{"compound": "V2Pd3Au2", "space_group": "P-1", "method": "r2SCAN", "cohesive energy [eV/atom]": 4.23, "states at Fermi level [per eV per atom]": 0.71, "unenhanced Sommerfeld coefficient [mJ/(mol K²)]": 11.62, "density [g/cm³]": 12.56, "formation energy with spin-orbit coupling [eV/atom]": -0.167}
{"compound": "ZrNb2C2", "space_group": "Immm", "method": "r2SCAN", "cohesive energy [eV/atom]": 7.50, "states at Fermi level [per eV per atom]": 0.29, "unenhanced Sommerfeld coefficient [mJ/(mol K²)]": 3.40, "density [g/cm³]": 7.06}
{"compound": "Tl3CuTe2Se6", "space_group": "C2/m", "method": "r2SCAN+rVV10", "cohesive energy [eV/atom]": 2.88, "states at Fermi level [per eV per atom]": 0.06, "unenhanced Sommerfeld coefficient [mJ/(mol K²)]": 1.6, "density [g/cm³]": 7.44, "formation energy with spin-orbit coupling [eV/atom]": -0.152}
{"compound": "Cr5Rh6Cu", "space_group": "Immm", "method": "r2SCAN", "cohesive energy [eV/atom]": 4.62, "states at Fermi level [per eV per atom]": 0.85, "unenhanced Sommerfeld coefficient [mJ/(mol K²)]": 24.1, "density [g/cm³]": 9.70}